First-principles data

Calculations on monoclinic Zr4NiPdP2 (Pm) with PET-OMat-S (machine-learned potential) yield a unit-cell volume of 139.9 Å³, a number of atoms in the cell of 8 and a volume per atom of 17.49 Å³.

With PET-OMAD-S (machine-learned potential), we obtain for monoclinic Sn7Se2Te5 (C2/m) a unit-cell volume (28 atoms) of 828.7 Å³.